Calculated properties

Crystal & Space group & Method & Remark & Result \\
\hline
B2 RuAl & Pm-3m & PET-OMat-S (machine-learned potential) & - & conventional cell volume (Z = 1) 27.14 Å³ \\
CrAs & Pnma & BEEF-vdW & - & conventional cell volume (Z = 4) 131.0 Å³ \\
CaGe(BO3)2 & P-31c & r2SCAN & - & conventional cell volume (Z = 2) 201.0 Å³ \\
Na3LaO2(O2) & P6_3/mmc & r2SCAN & - & conventional cell volume (Z = 2) 226.2 Å³ \\
WMoO6 & Amm2 & rev-vdW-DF2 & - & conventional cell volume 203.7 Å³; number of formula units Z 2; volume per atom 12.73 Å³ \\
SrRu4Sb12 & Im-3 & r2SCAN & - & conventional cell volume (34 atoms) 818.7 Å³ \\
IrRh6Cd & P4/mmm & HSE06 & - & conventional cell volume 113.5 Å³; number of atoms in the cell 8 \\
ZrTiAs & I4/mmm & PET-MAD-S 1.6 (machine-learned potential) & - & conventional cell volume 213.8 Å³; number of atoms in the cell 12 \\
B2 FeAl & - & MACE-MPA-0 (machine-learned potential) & - & conventional cell volume (Z = 1) 23.33 Å³ \\
OsFeP4 & P2/m & PBEsol & - & conventional cell volume (Z = 1) 81.00 Å³ \\
HgPd2Cu3 & P-3m1 & TM & - & conventional cell volume (6 atoms) 82.94 Å³ \\
KAuTe & F-43m & PET-MAD-S 1.6 (machine-learned potential) & - & conventional cell volume (12 atoms) 357.1 Å³; volume per atom 29.76 Å³ \\
AgPN2 & I-42d & PBEsol & - & conventional cell volume 173.9 Å³; number of atoms in the cell 16 \\
La2Pt5B & I4mm & r2SCAN & - & conventional cell volume 315.8 Å³; number of atoms in the cell 16; volume per atom 19.74 Å³ \\
pyrite-type PtSb2 & Pa-3 & SevenNet-0 (machine-learned potential) & - & conventional cell volume (Z = 4) 282.6 Å³; volume per atom 23.55 Å³ \\
La2Ta3NbRu6 & I4mm & r2SCAN & - & conventional cell volume 433.6 Å³; number of formula units Z 2; volume per atom 18.07 Å³ \\
Sc2Sn & P6_3/mmc & r2SCAN & - & conventional cell volume (6 atoms) 135.3 Å³ \\
ordered Sn0.25Si0.75 & Pmma & PBEsol & - & conventional cell volume (8 atoms) 183.6 Å³ \\
MgNi2Ge & Cmcm & r2SCAN & - & conventional cell volume (Z = 4) 216.6 Å³; volume per atom 13.54 Å³ \\
NbMo5 & Cmmm & r2SCAN & - & conventional cell volume 191.8 Å³; number of formula units Z 2 \\
gamma-TiCu & P4/nmm & r2SCAN & - & conventional cell volume 56.40 Å³; number of formula units Z 2; volume per atom 14.10 Å³ \\
MoAlGe & P3_212 & MACE-MPA-0 (machine-learned potential) & - & conventional cell volume 137.0 Å³; number of atoms in the cell 9 \\
Ge3Si3N8 & Imm2 & PET-OMat-S+D3(BJ) (machine-learned potential) & - & conventional cell volume 255.1 Å³; number of formula units Z 2 \\
Rb2LiLaBr6 & P2_1/c & r2SCAN+rVV10 & - & conventional cell volume (Z = 2) 670.6 Å³; volume per atom 33.53 Å³ \\
TiAlO3 & Pnma & PBEsol & - & conventional cell volume (Z = 4) 179.3 Å³ \\
D019 MoCo3 & P6_3/mmc & r2SCAN & doubtful & conventional cell volume (8 atoms) 90.82 Å³ \\
BaSn2Ge2 & I4/mmm & PBEsol & - & conventional cell volume 276.2 Å³; number of atoms in the cell 10 \\
V2IrC & P6_3/mmc & r2SCAN & - & conventional cell volume 91.04 Å³; number of formula units Z 2 \\
Mn3PbGe2 & P6/mmm & LDA & - & conventional cell volume (Z = 1) 91.43 Å³ \\
MgCdGe2O4 & P4mm & LDA & - & conventional cell volume 97.19 Å³; number of atoms in the cell 8 \\
Mn2Pd5Sb & Pbam & r2SCAN & - & conventional cell volume (Z = 2) 252.3 Å³ \\
BaLa2O4 & Cmcm & r2SCAN & - & conventional cell volume 515.2 Å³; number of formula units Z 4 \\